DFT results

According to HSE06, the B_Ga–Va_Ga center in hexagonal gallium nitride (remark: B_Ga–v_Ga(+2) can rearrange into a lower defect; the host may rearrange around B_Ga–v_Ga(+2); B_Ga–v_Ga can rearrange into a lower defect) has a (+2/+1) double donor level above the valence band of 0.27 eV and a (+2/+1) double donor level below the conduction band of 2.93 eV.
According to HSE06, a Nᵢ center in orthorhombic beryllium silicon nitride [Pna2₁] has a (0/−1) acceptor level above the valence band of 3.39 eV, a (0/−1) acceptor level below the conduction band of 3.11 eV, a (−1/−3) transition level above the valence band of 5.47 eV and a (−1/−3) transition level below the conduction band of 1.03 eV.
At the r2SCAN with HSE06 band edges level, a Fᵢ center in strontium nitride fluoride [Fd-3m] (remark: further charges may be stable) shows a (0/−1) acceptor level above the valence band of 0.68 eV and a (0/−1) acceptor level below the conduction band of 1.77 eV.
At the HSE06 level, an Oᵢ center in sillenite-type Bi₁₂GeO₂₀ shows a (+2/0) transition level above the valence band of 1.03 eV, a (+2/0) transition level below the conduction band of 2.59 eV, a (0/−1) acceptor level above the valence band of 1.44 eV, a (0/−1) acceptor level below the conduction band of 2.19 eV, a (−1/−2) double acceptor level above the valence band of 1.50 eV and a (−1/−2) double acceptor level below the conduction band of 2.12 eV.
At the HSE06 level, interstitial H in SrMgGe [Pnma] shows a (0/−1) acceptor level above the valence band of 0.00 eV and a (0/−1) acceptor level below the conduction band of 0.39 eV.
At the r²SCAN level, the Si_Hf–Zr_Hf center in monoclinic hafnium oxide shows a (+1/0) donor level above the valence band of 0.11 eV and a (0/−1) acceptor level above the valence band of 3.91 eV.
According to HSE06, a Hᵢ center in wurtzite-stannite Ag₂HgSnSe₄ has a (+1/0) donor level above the valence band of 0.47 eV and a (+1/0) donor level below the conduction band of 0.00 eV.
At the r2SCAN with HSE06 band edges level, a Cr_Zr center in Bi2 O6 Zn1 Zr1 [R3] shows a (+2/+1) double donor level above the valence band of 1.46 eV, a (+2/+1) double donor level below the conduction band of 2.80 eV, a (+1/0) donor level above the valence band of 1.53 eV, a (+1/0) donor level below the conduction band of 2.72 eV, a (0/−1) acceptor level above the valence band of 1.78 eV and a (0/−1) acceptor level below the conduction band of 2.48 eV.
According to r2SCAN with HSE06 band edges, a Va_Ta center in ordered LiTa₀.₁₂₅Nb₀.₈₇₅O₃ [R3] (remark: further charges may be stable) has a (+3/+2) triple donor level above the valence band of 1.29 eV, a (+3/+2) triple donor level below the conduction band of 3.74 eV, a (+2/0) transition level above the valence band of 1.45 eV, a (+2/0) transition level below the conduction band of 3.59 eV, a (0/−5) transition level above the valence band of 2.42 eV and a (0/−5) transition level below the conduction band of 2.62 eV.
According to HSE06, an In_Zn center in zinc aluminum telluride [I-4] (remark: further charges may be stable) has a (+1/−1) transition level above the valence band of 1.86 eV and a (+1/−1) transition level below the conduction band of 0.59 eV.
At the HSE06 level, an Al_C center in C7 Y4 [P2₁/c] (site 4e at 0.3 0.65 0.24) shows a (0/−1) acceptor level above the valence band of 0.21 eV and a (0/−1) acceptor level below the conduction band of 0.97 eV.
According to r2SCAN with HSE06 band edges, a Va_Ge center in ordered ZnGeAs₀.₅P₁.₅ [C2] has a (0/−2) transition level above the valence band of 1.49 eV, a (0/−2) transition level below the conduction band of 0.31 eV, a (−2/−4) transition level above the valence band of 1.63 eV and a (−2/−4) transition level below the conduction band of 0.16 eV.
According to DD-RSH-CAM, interstitial Te in BiSbTe3 [P2/m] has a (+4/0) transition level above the valence band of 0.05 eV and a (+4/0) transition level below the conduction band of 0.45 eV.
According to DD-RSH-CAM, a Va_O center in C1 La1 O1 [C2/m] has a (+2/+1) double donor level above the valence band of 3.67 eV, a (+2/+1) double donor level below the conduction band of 1.84 eV, a (+1/0) donor level above the valence band of 4.39 eV and a (+1/0) donor level below the conduction band of 1.13 eV.
According to r2SCAN+rVV10 with HSE06 band edges, a Eu_Bi center in rhombohedral bismuth triiodide (remark: further charges may be stable) has a (0/−1) acceptor level above the valence band of 1.27 eV and a (0/−1) acceptor level below the conduction band of 1.81 eV.
According to r2SCAN with HSE06 band edges, a Tiᵢ center in monoclinic lanthanum dititanate (remark: further charges may be stable) has a (+4/+3) transition level above the valence band of 3.59 eV, a (+4/+3) transition level below the conduction band of 0.89 eV and a (+3/+2) triple donor level above the valence band of 3.97 eV.
At the HSE06 level, N vacancy in Sr3GaN3 [P63/m] (remark: further charges may be stable) shows a (+2/+1) double donor level above the valence band of 0.47 eV, a (+2/+1) double donor level below the conduction band of 0.95 eV, a (+1/0) donor level above the valence band of 1.41 eV and a (+1/0) donor level below the conduction band of 0.02 eV.
At the r²SCAN level, N on O's site next to N on O's site in monoclinic ZrO2 [P21/c] (remark: N_O–N_O(+6) may not be converged) shows a (+6/+4) transition level above the valence band of -0.24 eV.
According to r2SCAN with HSE06 band edges, O on As's site in ZnAs [Pbca] has a (+1/−1) transition level above the valence band of 0.27 eV and a (+1/−1) transition level below the conduction band of 0.63 eV.
At the r2SCAN with HSE06 band edges level, a Sr_Ba center in orthorhombic barium fluoride (remark: further charges may be stable) shows a (+1/0) donor level above the valence band of 1.77 eV and a (+1/0) donor level below the conduction band of 7.35 eV.
At the HSE06 level, a Sn_Te center in gamma-tellurium dioxide [P2₁2₁2₁] (remark: further charges may be stable) shows a (0/−2) transition level above the valence band of 2.29 eV and a (0/−2) transition level below the conduction band of 1.95 eV.
According to HSE06, a Hᵢ center in lithium hexathiohypodiphosphate [P-3m1] (remark: further charges may be stable) has a (+1/−1) transition level above the valence band of 1.77 eV and a (+1/−1) transition level below the conduction band of 1.96 eV.
According to r²SCAN, Fe on Ga's site in amorphous Ga2O3 (mean over sites) (remark: the same calculation in HSE06 failed its lab check; a learned potential made the glass; only 2 of 6 sites gave a value) has a (−1/−2) double acceptor level above the valence band of 3.84 eV.
According to HSE06, a Va_O center in ordered Sr₀.₇₅Ca₀.₂₅HfO₃ [Pm] (site 1b at 0.07 0.5 0.51) (remark: further charges may be stable) has a (+2/+1) double donor level above the valence band of 3.60 eV, a (+2/+1) double donor level below the conduction band of 2.31 eV, a (+1/0) donor level above the valence band of 4.51 eV and a (+1/0) donor level below the conduction band of 1.40 eV.